Computed values

derived from displacements and Berry phases for the dielectric response (r²SCAN) run on YTiRuO₆ (space group No. 12) finished: lowest polar phonon frequency = 142 1/cm